DFT results

| Crystal | Symmetry | Method | HSE06 adsorption energy of O [eV] |
|---|---|---|---|
| (10-1) InSb2Se3 surface | No. 12 | the study of adsorption in HSE06 (starting from r2SCAN+rVV10's structures) | 1.01 |